We ran r2SCAN+rVV10 on Bi₂Rh in Pnnm and found that its DOS at the Fermi level is 0.30 per eV per atom.
We ran r2SCAN on NpU₂Na₃N₆ in C2/m and found that its DOS at the Fermi level is 0.39 per eV per atom.
When In₃TaTi₆ in P2₁/m is calculated with r2SCAN, the DOS at the Fermi level is 0.59 per eV per atom.
We ran r2SCAN on ordered Ba₀.₅Ca₀.₅MgIn₂ in R-3m and found that its DOS at the Fermi level is 0.28 per eV per atom.
When Al₂Fe₃B₂ in P2/m is calculated with r2SCAN, the DOS at the Fermi level is 0.36 per eV per atom.
We ran r2SCAN+rVV10 on VSiTe₃ in P-1 and found that its DOS at the Fermi level is 0.31 per eV per atom.
We ran r2SCAN on Al₇ZnCa₂ in P4mm and found that its DOS at the Fermi level is 0.23 per eV per atom.
We ran r2SCAN on Ti₄O in Pmmm and found that its DOS at the Fermi level is 0.66 per eV per atom.
We ran r2SCAN on ZnIr₄Ca₂P₃ in P-4m2 and found that its DOS at the Fermi level is 0.28 per eV per atom.
When CuMn5Te8 in F-43m is calculated with r2SCAN+rVV10, the DOS at the Fermi level is 0.36 per eV per atom.
When Sn₃BiS₆ in P2₁/m is calculated with r2SCAN+rVV10, the DOS at the Fermi level is 0.23 per eV per atom.
We ran r2SCAN on Mg₃Y₂Ca in P4/mmm and found that its DOS at the Fermi level is 0.88 per eV per atom.
When Ba6Au3Ge in P21/m is calculated with r2SCAN, the DOS at the Fermi level is 0.66 per eV per atom.
When Sn₂AgNi in P-3m1 is calculated with r2SCAN, the DOS at the Fermi level is 0.38 per eV per atom.
When GaAu₅Ag₆ in Immm is calculated with r2SCAN, the DOS at the Fermi level is 0.27 per eV per atom.
When Y₃GeSe₂ in P-3m1 is calculated with r2SCAN, the DOS at the Fermi level is 0.28 per eV per atom.